DFT results

Within GGA-PBEsol, a (100) slab of InNbTa (I4mm, no. 107) (slab thickness = 5.2 Å) is found to have a D(E) averaged from about 0.2 eV below to about 0.2 eV above E_F of 1.062 states/eV per atom. Na8P8O24·6H2O (P-1, no. 2) was studied in r²SCAN, where its stiffness coefficient c45 equals -3.3 GPa, its stiffness coefficient c46 equals 1.6 GPa and its stiffness coefficient c56 equals 0.3 GPa. ZnRu2YLa (Imm2, no. 44) was studied in r²SCAN, where its EFG V_zz (Ru) equals -9.41 ×10²¹ V/m², its quadrupole asymmetry parameter for ruthenium equals 0.46, its magnitude of the Ru quadrupole coupling constant equals 105 MHz, its maximum ruthenium nuclear quadrupole resonance (NQR) frequency equals 30.2 MHz, its EFG V_zz (Zn) equals 9.23 ×10²¹ V/m² and its quadrupole asymmetry parameter for zinc equals 0.57. A Pd-for-Au substitution (Pd_Au) in AuRh3Y2 (R-3m, no. 166) (1-in-4 replacement) was studied in r²SCAN+SOC, where its substitution energy E_sub equals -0.09 eV. Within r²SCAN, Ir4MgB4 (P42/nmc, no. 137) is found to have a Drude plasma energy ħΩ_p of 3.91 eV, a Fermi-surface rms average of v_F of 4.84 ×10⁵ m/s, a ρ·λ of 16.6 ×10⁻¹⁶ Ω m², a smallest principal plasma frequency of 3.27 eV, a maximum Drude plasma frequency of 4.20 eV and a product of bulk resistivity and mean free path (ρ_0λ) along the optimal axis of 14.9 ×10⁻¹⁶ Ω m². Within r²SCAN, Y2AlSi (P21/m) is found to have a minimum Al–Si interatomic distance of 2.54 Å and a minimum Y–Si interatomic distance of 3.00 Å. Within r²SCAN+rVV10, AgK2CsS2 (Pnnm, no. 58) is found to have a conduction-band effective mass along a of 0.42 mₑ, an electron effective mass along the b axis of 0.61 mₑ and a m_e* along c of 0.86 mₑ. γ-Ag3SI was studied in r²SCAN, where its maximum e_33 over all directions equals 0.30 C m⁻², its max. longitudinal piezo coefficient d equals 11.4 pC/N, its maximum shear piezoelectric coefficient d equals 22.7 pC/N, its magnitude of d_h equals 4.0 pC/N, its maximum longitudinal piezoelectric voltage coefficient equals 87.0 mV m/N and its max. thickness-mode k² equals 1.2 %.